{"formula": "V2WO8 (010) surface", "sg": "Cm", "case": "top layer V2WO8, then V2WO8", "xc": "r2SCAN", "outward shift δz of outer V atoms with respect to mid-slab [Å]": -0.20, "outward shift δz of outer W atoms with respect to mid-slab [Å]": -0.01}
{"formula": "Bi3CrGeVO12", "sg": "P21/m", "xc": "r2SCAN", "shear modulus G [GPa]": 25, "Young modulus [GPa]": 61}
{"formula": "SrPd2SnP", "sg": "I4mm", "xc": "r2SCAN-L", "heat of formation [eV per atom]": -0.73}
{"formula": "ScFe3Co8Ga4", "sg": "R-3m", "xc": "r2SCAN + spin-orbit coupling", "Sc orbital moment for magnetization along the c axis [μB]": -0.002}
{"formula": "chalcopyrite silver gallium telluride (110) with a rock-salt sodium iodide (100) overlayer, fit 2", "xc": "r2SCAN+rVV10 with HSE06 band edges", "hole barrier from NaI into AgGaTe2 [eV]": -1.34, "electron barrier from AgGaTe2 into NaI [eV]": 2.07}
{"formula": "ZrMn6Al6", "sg": "Imm2", "xc": "r2SCAN", "d ln M/d ln V": 1.15, "inverse volume compressibility [GPa]": 98.4}
{"formula": "K3MgCl5", "sg": "I4/mcm", "xc": "r2SCAN+rVV10", "electric field gradient V_zz at Mg [×10²¹ V/m²]": -0.62, "η_Q(Mg)": 0.00, "absolute value of the nuclear quadrupole coupling constant of magnesium [MHz]": 2.97, "highest Mg NQR frequency [MHz]": 0.890}
{"formula": "Gd2Si0.375Ge0.625O5", "sg": "P2_1/c", "case": "random solid solution", "xc": "r2SCAN", "heat of formation [eV per atom]": -3.27}